{"compound": "Cl7Rb3Ru", "space_group": "No. 127", "method": "r2SCAN+rVV10", "formation energy relative to the convex hull [meV per atom]": 46, "cohesive energy per atom [eV/atom]": 3.33, "D_calc [g/cm^3]": 3.17}
{"compound": "Fr2I6Pu", "space_group": "No. 225", "method": "r2SCAN+U", "formation energy relative to the convex hull [meV per atom]": 0.0, "D_calc [g/cm^3]": 5.46}